First-principles data

SnInNaS4 (I-4), vacancy on the S sublattice (V_S), Δμ at the growth limit of lowest defect ΔH_f by r2SCAN+rVV10 with HSE06 band edges → formation energy with the Fermi level at midgap 0.94 eV
K12Ga5Ge7H41 (Pm) by r2SCAN → mean reaction energy for full H2 release 0.40 eV per molecule, total releasable H2 content by weight 3.02 %
KPbC2O6 (C2/c) by r2SCAN → VLT (10 nm film) 87 %, width of the hyperbolic region 0.64 eV, average interband ε₂ between 800 and 2500 nm 1.5
La2FeSnO6 (R-3) by r2SCAN+U → ⟨μ_spin(Fe)⟩ including induced moments 4 Bohr magnetons
CdCu2GeSeTe3 (Cm), (001) plane strained biaxially by +0.75% by HSE03+SOC → calculated minimum direct energy gap 0.355 eV
Zn2IrZr3 (P-3m1) by r2SCAN → Zr–Ir nearest-neighbor distance 2.86 angstrom, Zr–Zn nearest-neighbor distance 2.86 angstrom
Cu3S2 (Cm) by r2SCAN → width of the hyperbolic region 0.05 eV, average interband ε₂ between 800 and 2500 nm 8.2
BSe (R-3m), 2D sheet, 1 monolayer by HSE06+BSE → binding energy E_b of the lowest-energy direct exciton 0.801 eV, energy of the first bright exciton 3.457 eV
TiRb2Si6O15 (Cc) by r2SCAN → O 2p PDOS per atom integrated over occupied states 5.2, mean energy of the filled oxygen 2p states measured from the valence band edge -2.74 eV
GdKS2 (R-3m), temp. 600 K by r2SCAN+rVV10 → third- to second-order force ratio F_3/F_2 in percent at classical thermal displacements 28, percentage share of four-phonon interactions in the scattering of heat-conducting phonons 13, percentage of lattice thermal conductivity from wave-like tunnelling 4
Rh5Ti (Cmmm) by r2SCAN (remark: without LO-TO splitting) → highest-frequency Γ mode without LO–TO splitting 257 1/cm
Mo8V3Ta (Cmmm) by r2SCAN → Ta 5d PDOS per atom integrated over occupied states 3.9, occupied Ta 5d band center relative to the Fermi level -2.56 eV, V 3d PDOS per atom integrated over occupied states 3.9, occupied V 3d band center relative to the Fermi level -1.57 eV, Mo 4d PDOS per atom integrated over occupied states 5.2, occupied Mo 4d band center relative to the Fermi level -2.57 eV
AgPd3La2Si4 (P-4m2) by r2SCAN → shear elastic modulus 57.2 GPa, E 149 GPa, Poisson's coefficient ν 0.30, density ρ 7.26 g cm⁻³, bulk modulus 122 GPa, universal anisotropy index A^U 0.36
MnNi3Zn4 (Immm) by r2SCAN → Mn 3d PDOS per atom integrated over occupied states 5.7, occupied Mn 3d band center relative to the Fermi level -2.96 eV, Ni 3d PDOS per atom integrated over occupied states 9.0, occupied Ni 3d band center relative to the Fermi level -1.88 eV, Zn 3d PDOS per atom integrated over occupied states 10, occupied Zn 3d band center relative to the Fermi level -7.66 eV
Al2Rh2Y (I4/mmm), in the unit cell of YCo2Al2 by r2SCAN → C33 278.1 GPa, C44 42.71 GPa, ν (Hill average) 0.426, longitudinal sound velocity v_l (polycrystalline) 5.874 km s⁻¹, polycrystalline transverse sound velocity 2.104 km s⁻¹, Debye temperature from elastic constants 283.5 K
PtSnZrSe3Te3 (Cm), (100) plane strained biaxially by +0.8% by r2SCAN+D3(BJ) → density of states N(E) averaged over approximately E_F ± 0.4 eV 0.186 states/eV per atom, strain-induced change in total energy 1.120 meV per atom, direction-averaged in-plane stress σ_ip (positive for tension) 0.874 GPa